* Na$_{2}$O$_{6}$TiU [R3]: DFT-r2SCAN non-SOC r2SCAN band gap 2.46 eV
* AgCl$_{6}$PbRb [P312]: DFT-r2SCAN non-SOC r2SCAN band gap 0.72 eV